At the MACE-MPA-0 (machine-learned potential) level, orthorhombic Sc$_4$CoNi$_3$ [Pmm2, no. 25] shows a conventional cell volume of 132.6 Å³, a number of atoms in the cell of 8 and a volume per atom of 16.58 Å³. According to PET-OMat-S+D3(BJ) (machine-learned potential), rhombohedral indium(III) sulfide [R$\bar{3}$m, no. 166] has a conventional cell volume (hexagonal axes) of 331.7 Å³ and a number of atoms in the cell of 15.